crystal  symmetry  method  result
WCrSi4C6  P3m1  r²SCAN  conventional cell volume (12 atoms) 131.6 Å³; volume per atom 10.97 Å³
CdZn5S6  P-4m2  GGA-PBEsol  conventional cell volume 240.6 Å³; number of formula units Z 1
LaCuAlSi2  I4mm  PET-OMat-S (machine-learned potential)  conventional cell volume (10 atoms) 185.5 Å³
ilmenite-type NiTiO3  -  GGA-PBE  conventional cell volume (hexagonal axes, Z = 6) 306.9 Å³
Mn4As2HBr  P-4m2  r²SCAN  conventional cell volume (8 atoms) 161.0 Å³; volume per atom 20.12 Å³
Sb2SeTe2  Pm  PET-OMat-S (machine-learned potential)  conventional cell volume 335.8 Å³; number of atoms in the cell 10
Ni3In  P63/mmc  r2SCAN+rVV10  conventional cell volume 100.2 Å³; number of formula units Z 2; volume per atom 12.53 Å³
NiAl3  I4/mmm  GGA-PBE  conventional cell volume (Z = 2) 114.1 Å³
Y4FeAg  C2/c  r²SCAN  conventional cell volume 637.4 Å³; number of formula units Z 4; volume per atom 26.56 Å³
NiCrAsO6  P42nm  r2SCAN+U  conventional cell volume 168.1 Å³; number of atoms in the cell 18
SrPdO3  P63mc  r²SCAN  conventional cell volume 139.3 Å³; number of formula units Z 2
HfV6Sn6  P6/mmm  r²SCAN  conventional cell volume (13 atoms) 236.1 Å³
NaCaNb2O6  Pmn21  r²SCAN  conventional cell volume (Z = 2) 239.6 Å³
TiMoSTe3  P3m1  rev-vdW-DF2  conventional cell volume (6 atoms) 146.9 Å³; volume per atom 24.49 Å³
ordered InAs0.8Sb0.2  R3m  HISS+SOC  conventional cell volume (hexagonal axes) 873.2 Å³; number of atoms in the cell 30
β-Ti  -  MACE-MPA-0 (machine-learned potential)  conventional cell volume (2 atoms) 33.98 Å³
Cd2HgZn2Te5  R3m  r²SCAN  conventional cell volume (hexagonal axes) 977.5 Å³; number of formula units Z 3
Rb3Ti3O(PO4)3(P2O7)  Pca21  optB88-vdW  conventional cell volume 1731 Å³; number of formula units Z 4
AgCuPtSn  F-43m  PET-OMat-S (machine-learned potential)  conventional cell volume 268.7 Å³; number of atoms in the cell 16
NaCl-type CsF  -  GGA-PBEsol  conventional cell volume 211.4 Å³; number of atoms in the cell 8
LiCuSnBr6  R3  HSEsol  conventional cell volume (hexagonal axes, Z = 3) 714.1 Å³
HfCuZnSn  Pmmm  r²SCAN  conventional cell volume (Z = 1) 68.72 Å³
VMnAl2  F-43m  DFT-LDA  conventional cell volume (Z = 4) 196.7 Å³
Ga3P2As  P3m1  r²SCAN  conventional cell volume 127.9 Å³; number of atoms in the cell 6; volume per atom 21.31 Å³